Calculated properties

We ran r²SCAN on the (0 1 0) surface of AuPdCs2O4 (space group No. 38) (d_slab = 10.4 Å) and found that its work function φ is 3.61 eV.
When the (1 0 0) surface of In9Ni4Y11 (space group No. 65) is calculated with r²SCAN, the work function φ is 3.00 eV.
We ran r²SCAN on the (1 1 0) surface of SnV3 (space group No. 223) (outermost layer 2 V, subsurface V) and found that its work function φ is 3.89 eV.
We ran HSE on the (1 0 0) surface of Mo4WNb (space group No. 35) (d_slab = 4.7 Å) and found that its work function φ is 3.93 eV.
We ran r2SCAN+rVV10 on the (011) surface of CaSn2Sb2 (space group Cmcm) and found that its work function φ is 4.30 eV.
When the (0 1 0) surface of Al3Co7 (space group No. 12) is calculated with r²SCAN, the work function φ is 4.84 eV.
We ran r²SCAN on the (100) surface of SrLa7 (space group Immm) (9.2 Å film) and found that its work function φ is 2.75 eV.
When the (1 1 0) surface of Sn4Zn (space group No. 68) (d_slab = 11.3 Å) is calculated with WC, the work function φ is 4.08 eV.
We ran WC on the (110) surface of Heusler ScPd2In (space group Fm-3m) (6.9 Å film) and found that its work function φ is 3.86 eV.
We ran r²SCAN on the (2 1 0) surface of InPd2 (space group No. 62) (outermost layer PdIn, subsurface Pd) and found that its work function φ is 4.56 eV.
We ran r²SCAN on the (11-20) surface of Be3Ni4Si (space group No. 166) (NM calculation) and found that its work function φ is 5.20 eV.
When the (2 1 0) surface of PdSi (space group No. 198) is calculated with r²SCAN, the work function φ is 4.67 eV.
We ran r²SCAN on the (1 0 0) surface of Al2Ni4La3 (space group No. 12) (outermost layer a half layer of La, subsurface Ni) and found that its work function φ is 2.48 eV.
When the (010) surface of AgSn2As3 (space group Cc) is calculated with RPBE, the work function φ is 4.54 eV.
We ran DFT-LDA on the (10-11) surface of Co3Fe2 (space group No. 166) (d_slab = 8.5 Å) (remark: not the ground state) and found that its work function φ is 4.47 eV.
When the (0001) surface of Ni2Ir11HgSn12Bi2 (space group R-3m) (another cut, no spin) is calculated with r²SCAN, the work function φ is 4.24 eV.
When the (11-20) surface of BiFe3Ta3Sb2 (space group No. 156) (NM calculation) is calculated with r²SCAN, the work function φ is 4.15 eV.
When the (1 1 0) surface of V2CoS4 (space group No. 12) (outermost layer S, subsurface V) is calculated with r²SCAN, the work function φ is 5.34 eV.
We ran r²SCAN on the (2 1 0) surface of FeSi-type TcSi and found that its work function φ is 4.41 eV.
When the (1 1 3) surface of Pd4CaP3 (space group No. 123) is calculated with r²SCAN, the work function φ is 4.02 eV.
When the (1 0 0) surface of CuZrSi (space group No. 62) (outermost layer a half layer of Zr, subsurface a half layer of Zr and Cu) is calculated with r²SCAN, the work function φ is 3.79 eV.
We ran r²SCAN on the (1 0 0) surface of Zn2CoTa (space group No. 225) and found that its work function φ is 4.34 eV.
When the (10-11) surface of Zn2Cu2Ca3P4 (space group No. 164) (outermost layer Ca (out of CaP), subsurface Cu, P (out of CaP) and P) is calculated with r²SCAN, the work function φ is 2.59 eV.
When the (10-11) surface of HfZrZn6 (space group P-6m2) (ending in 2 Zn over ZrZn) is calculated with r²SCAN, the work function φ is 4.28 eV.
When the (1 0 1) surface of CuNi4Co (space group No. 123) (d_slab = 4.8 Å) is calculated with r²SCAN, the work function φ is 4.52 eV.
We ran r²SCAN on a (100)-cut slab of Au3Mn (thickness: approx. 8 Å) and found that its work function φ is 4.78 eV.
We ran r²SCAN on the (3 1 1) surface of Heusler GaVRu2 and found that its work function φ is 4.23 eV.
We ran r²SCAN on the (11-20) surface of heazlewoodite-type Ni3Se2 (outermost layer a half layer of Ni, subsurface 2 Se) and found that its work function φ is 4.37 eV.
We ran N12 on the (1 0 0) surface of Ag5IrCa6 (space group No. 65) (d_slab = 7.6 Å) and found that its work function φ is 2.64 eV.
We ran r²SCAN on the (0 0 1) surface of PbIn4Sr3 (space group No. 63) (outermost layer SrPb, subsurface Sr) and found that its work function φ is 3.18 eV.
We ran r²SCAN on the (01-12) surface of Ti2HfC3 (space group No. 164) and found that its work function φ is 4.41 eV.
We ran r²SCAN on the (1 1 1) surface of CrB-type YSi and found that its work function φ is 3.61 eV.